Computed values

Q: What does r²SCAN give for Sr₁₃Ir₂ (P1̄)?
A: The elastic constant (C45) is 0.9 GPa, the elastic constant (C46) is -1.2 GPa and the elastic constant (C56) is 0.9 GPa.

Task: estimate the r²SCAN result for barium sulfite (P2₁/m).
Answer: hole mass (at 15° from c) 1.4 m_e, hole mass (at 15° from the normal to the bc plane) 2.5 m_e and hole mass (along b) 7.3 m_e

Task: estimate the r2SCAN+U result for BaFe(AsO₄)₂ (C2).
Answer: formation energy -1.72 eV/atom

Q: What does r²SCAN give for LaRh₃Sn₂ (P6mm)?
A: The unscreened plasma energy of free electrons is 4.46 eV, the least unscreened plasma energy over polarisations is 3.25 eV, the lowest plasmon is 10.92 eV, the plasmonic quality −ε1/ε2 at 633 nm is 0.22, the sunlight absorbed by an opaque piece is 47 % and the daylight through a 10 nm film is 37 %.

Task: estimate the r2SCAN+U result for Fe₃(BO₃)₂ (Pnnm) (calculated at 300 K).
Answer: cubic forces at classical thermal displacements percent of harmonic 15, four phonon percent of heat carrying phonons scattering 6 and tunnelling percent of conductivity 11

Task: estimate the r²SCAN result for MgCu₅Zn₂ (P4/mmm).
Answer: mean Bader basin volume (Mg) 5.3 Å³, mean Bader basin volume (Cu) 13.9 Å³ and mean Bader basin volume (Zn) 13.6 Å³

Task: estimate the r2SCAN+rVV10 result for (BCl₃)(BI₂Cl) (Pm).
Answer: energy above hull 24 meV/atom, cohesive energy 3.38 eV/atom, density 2.74 g/cm³ and formation energy with spin-orbit coupling -0.775 eV/atom

Task: estimate the r2SCAN+U result for Ba₂MnO₃F (P4/nmm).
Answer: mean phonon frequency 232 cm-1, Debye temperature of the mean phonon frequency 445 K, widest phonon gap 0 cm-1, zero point energy 43.1 meV/atom and isochoric specific heat at 298 K 0.390 J/(g K)

Q: What does MS2 give for Ni₃O₄ (Cmmm)?
A: The density of states within about 0.2 eV of the Fermi level is 0.836 states/eV per atom.

Q: What does r²SCAN give for SrCaAgSi₃ (Fmmm)?
A: The resistivity times mean free path along worst axis is 126 ×10⁻¹⁶ Ω m².

Task: estimate the r²SCAN result for NaBa₃Gd₃Si₆O₂₀ (Ama2).
Answer: electron density of states mass 25 m_e, effective density of conduction states at 300 K 3.1e+21 per cm³, distance to the next conduction band of its spin 0.01 eV, hole mass 42 m_e, hole density of states mass 14 m_e and effective density of valence states at 300 K 1.3e+21 per cm³

Q: What does r2SCAN+rVV10 give for InSe (0001) (R3m) covered by Hf₂S (0001) (P6₃/mmc) (remark: this method failed a lab check: work of separation)?
A: The work of separation is 2.85 J/m².

Task: estimate the HSE06+D3(BJ) result for LaIBr₂ (Cmc2₁) (ε_[100] = +2%, uniaxial).
Answer: calculated band gap 3.48 eV

Q: What does r²SCAN give for CaPdAl₂ (Cmcm)?
A: The quadrupole coupling size (Pd) is 126 MHz, the highest NQR line (Pd) is 36.9 MHz, the field gradient Vzz (Al) is 2.38 ×10²¹ V/m², the field gradient's asymmetry (Al) is 0.17, the quadrupole coupling size (Al) is 8.45 MHz and the highest NQR line (Al) is 2.52 MHz.

Q: What does mBEEF give for Cd3HgSe4 (Pmm2)?
A: The formation energy is -0.57 eV/atom.

Q: What does r2SCAN+rVV10 give for vacancy-ordered layered perovskite cesium bismuth bromide?
A: The bulk over shear modulus is 1.91, the longitudinal sound speed is 2.36 km/s, the transverse sound speed is 1.31 km/s, the mean sound speed is 1.46 km/s, the Debye temperature is 129 K and the minimum lattice thermal conductivity is 0.25 W/(m K).

Task: estimate the MACE-MPA-0 (machine-learned potential) result for the (001) surface of Y4CoAg (C2/c) (11.6 Å film).
Answer: surface energy 1.01 J/m2

Task: estimate the r²SCAN result for Ca2ScRh5Si2 (P4/mbm).
Answer: mean Bader charge (Ca) 1.35 e, mean Bader charge (Sc) 1.58 e, mean Bader charge (Rh) -1.17 e and mean Bader charge (Si) 0.79 e

Task: estimate the r2SCAN with HSE06 band edges result for Al_Zr in Sr₆ZrO₈ (Fm3̄m) (remark: further charges may be stable).
Answer: zero phonon line (electron capture at charge 0) 3.65 eV, relaxation energy (electron capture at charge 0) 1.27 eV, mean phonon energy (electron capture at charge 0) 50 meV, lower bound on the Huang Rhys factor (electron capture at charge 0) 25.2, classical barrier to nonradiative capture (electron capture at charge 0) 1.13 eV and emission peak if radiative (electron capture at charge 0) 2.39 eV

Q: What does HSE12 give for hexagonal diamond silicon?
A: The lowest optical phonon at the zone centre (negative if imaginary) is 112.0 cm⁻¹.

Q: What does r²SCAN give for VCrPd₁₄ (P4/mmm)?
A: The mean Bader basin volume (V) is 9.9 Å³, the mean Bader basin volume (Cr) is 10.3 Å³ and the mean Bader basin volume (Pd) is 15.4 Å³.

Q: What does r²SCAN give for amorphous Al₀.₇₄Si₀.₁₉Ti₀.₀₇O₁.₆₃ (remark: a learned potential made the glass)?
A: The formation energy is -3.070 eV/atom.

Q: What does r²SCAN give for BaMg₂(PO₄)₂ (R3̄) (calculated at 300 K)?
A: The median speed (heat carriers along the worst direction) is 2.0 km/s and the median lifetime (heat carriers along the worst direction) is 12 ps.

Q: What does r2SCAN with spin–orbit coupling give for conduction electrons in calcium squarate (I4₁/amd)?
A: The Seebeck coefficient at 900 K (doping 1e+18 per cm³) is -799 μV/K, the Seebeck coefficient at 900 K (doping 1e+19 per cm³) is -600 μV/K, the Seebeck coefficient at 900 K (doping 1e+20 per cm³) is -402 μV/K and the Seebeck coefficient at 900 K (doping 1e+21 per cm³) is -206 μV/K.